Computed values

InGaP₂(110)–NiAs₂ interface
functional: r2SCAN with HSE06 band edges
remark: this method failed its lab check
n-type Schottky barrier height: 0.78 eV
p-type Schottky barrier height: 0.95 eV

C₇H₆FN₃O₄S₂ (No. 1)
functional: HSE06+D3
a: 4.862 Å
unit-cell parameter b: 6.184 Å
length of lattice vector c: 8.885 Å
volumetric mass density: 1.822 g/cm^3
mean nearest-neighbour distance: 1.227 Å
shortest N–neighbor distance in the first coordination shell: 1.015 Å

Pt₂TiO₆ (platinum titanium oxide) (No. 31), (0 2 1) facet
functional: r2SCAN+U
remark: may be polar
specific surface energy: 1.6 J/m^2

Cs₄Zn₃F₁₀ (cesium zinc fluoride) (No. 64)
functional: r2SCAN
E above hull: 0.0 meV per atom
E_coh: 3.76 eV per atom
volumetric mass density: 4.91 g/cm^3